Computed values

crystal & symmetry & theory & remark & magnetic moment [μB per formula unit] \\
\hline
ScMg$_{4}$ intermetallic & I4/mmm & r2SCAN meta-GGA & - & 0.00 \\
CoCrSe$_{2}$ (cobalt chromium selenide) & Pmm2 & r2SCAN+rVV10 & - & 0.00 \\
Sr3GeO & P63/mmc & r2SCAN+rVV10 & - & 0.00 \\
Co$_{7}$NiP$_{4}$ (cobalt nickel phosphide) & Pm & DFT (PBE) & - & 0.00 \\
Pb$_{2}$(VO)$_{3}$(SeO$_{3}$)$_{5}$ & Pnma & PBE+U & in its own antiferromagnetic order & 0.00 \\
CaRuAl$_{2}$ intermetallic & Cmcm & r2SCAN meta-GGA & - & 0.00 \\
VNbO$_{4}$ (vanadium niobium oxide) & Pmma & HSE06 hybrid DFT & another spin order may be lower & 1.81 \\
KTlCrCl$_{4}$ (potassium thallium chromium chloride) & P2$_{1}$ & r2SCAN+rVV10 & - & 0.00 \\
V$_{5}$W$_{4}$Mn intermetallic & P4/mmm & r2SCAN meta-GGA & - & 0.25 \\
Li$_{3}$FeF$_{6}$ (lithium iron fluoride) & C2/m & r2SCAN meta-GGA & - & 0.00 \\
Mn$_{3}$Fe$_{8}$Si$_{5}$ (manganese iron silicide) & Pm-3m & TM & other calculations of this phase find no net moment & 9.00 \\
Ca$_{3}$CoO$_{5}$ (calcium cobalt oxide) & P4/ncc & r2SCAN+U & - & 0.00 \\
Fe$_{3}$Si (iron silicide) & Fm-3m & DFT-LDA & - & 5.15 \\
FeC$_{6}$O$_{4}$Cl$_{2}$·3H$_{2}$O & C2/c & r2SCAN+U+rVV10 & - & 4.00 \\
Gd$_{2}$CoAl$_{4}$Pb$_{2}$ intermetallic & I4/mmm & DFT (PBEsol) & another spin order may be lower & 13.97 \\
NaGaP (sodium gallium phosphide) & C2/m & r2SCAN meta-GGA & - & 0.00 \\
Lu$_{2}$Se$_{2}$S & R-3m & rev-vdW-DF2 & - & 0.00 \\
HfFe4Au & F-43m & SCAN+rVV10 & - & 9.25 \\
Ba$_{4}$ZnGa$_{12}$Sn$_{4}$P$_{6}$ & I-43m & r2SCAN meta-GGA & - & 0.00 \\
NdCu₂BiO₂Se₂ & P4mm & r2SCAN+SOC & another spin order may be lower & 3.01 \\
BeGe2P2 & C2 & r2SCAN+rVV10 & - & 0.00 \\
Ge$_{2}$TeS & Pc & DFT (PBE) & - & 0.00 \\
Ce$_{5}$CO$_{4}$ & I4/m & r2SCAN meta-GGA & the magnetic order is undecided & 0.00 \\
VNiPt$_{2}$ intermetallic & P4/mmm & WC & - & 1.10 \\